Computed values

## Al4BSb5 (R3m)
LAK results
computed energy gap: 0.00 eV

## monoclinic MoYN$_3$ (#11)
HSE results
computed energy gap: 1.82 eV

## tetragonal HfRu$_2$Si (#123)
HSE results
computed energy gap: 0.00 eV

## cubic V$_4$CrSe$_8$ (#216)
HSE results
computed energy gap: 0.00 eV

## tetragonal Rh$_5$TiZr$_4$ (#123)
r²SCAN results
computed energy gap: 0.00 eV

## tetragonal CsH$_4$F$_5$ (#88)
HSE results
computed energy gap: 9.57 eV

## ramsdellite TiO2 (Pnma), +1.2% uniaxial strain along [001]
GFN1-xTB (tight binding) results
computed energy gap: 1.97 eV
measured: unstrained TiO2 (phase not stated): band gap 3.1 eV (298 K)

## tetragonal Mn$_2$NbTa$_3$ (#123)
r²SCAN results
computed energy gap: 0.00 eV

## LuNbSe4 (C2/c), -1% biaxial strain in the (001) plane
r²SCAN results
computed energy gap: 0.00 eV

## tetragonal Mn$_5$CrTi$_2$B$_2$ (#127)
r²SCAN results
computed energy gap: 0.00 eV

## trigonal PdPrI (#164)
HSE results
remark: 4f levels left out
computed energy gap: 0.77 eV

## AuAsOS (P21)
r²SCAN results
computed energy gap: 2.29 eV

## tetragonal Ga$_3$AlLi$_4$Se$_8$ (#119)
HSE12 results
computed energy gap: 2.75 eV

## zinc-blende AlAs (F-43m), +2% biaxial strain in the (111) plane
GGA-PBEsol results
computed energy gap: 1.21 eV
measured: unstrained AlAs (F-43m): band gap 2.16 eV (298 K)

## NaRaRhF6 (P312)
r²SCAN results
computed energy gap: 2.76 eV

## tetragonal Mg$_2$NaCsAs$_2$ (#99)
optB88-vdW results
computed energy gap: 0.77 eV

## Mn13Co2 (C2/m), at 7.5 GPa
GGA-PBEsol results
remark: doubtful
computed energy gap: 0.00 eV

## monoclinic Sr$_6$TeS$_4$Se (#12)
HSE results
computed energy gap: 2.97 eV

## monoclinic NbY$_2$KO$_6$ (#12)
DD-RSH-CAM results
computed energy gap: 6.95 eV

## monoclinic manganese metasilicate (MnSiO$_3$) (#14)
r2SCAN+U results
computed energy gap: 3.26 eV

## rhombohedral Pt$_2$RbO$_3$ (#166)
r²SCAN results
computed energy gap: 1.13 eV

## Li2AgPS4 (I-42m)
ωB97X results
computed energy gap: 7.94 eV

## monoclinic FeAg$_2$F$_6$ (#12)
r²SCAN results
computed energy gap: 0.00 eV

## monoclinic HfAg$_2$RbCsSe$_4$ (#3)
HSE results
computed energy gap: 2.68 eV

## triclinic CrIn$_2$Te$_6$ (#2)
r2SCAN+rVV10 results
computed energy gap: 0.23 eV

## hexagonal KBrF$_2$ (#194)
CAM-B3LYP+SOC results
computed energy gap: 7.32 eV

## trigonal Sn$_2$YBa$_3$O$_9$ (#164)
HSE results
computed energy gap: 0.00 eV

## Zn3InBi3 (P3m1)
r2SCAN+rVV10 results
computed energy gap: 0.00 eV

## NH4CdCl3-type rubidium lead iodide
an optimally tuned hybrid with spin-orbit coupling results
computed energy gap: 3.31 eV

## As2Te3 (C2/m)
HSE06+D3 results
computed energy gap: 0.55 eV
measured: band gap 1.0 eV (298 K)

## monoclinic Sn$_2$In$_5$Ca$_4$ (#10)
r²SCAN results
computed energy gap: 0.00 eV

## monoclinic SnIn$_2$Cl$_4$ (#12)
HSE results
computed energy gap: 2.76 eV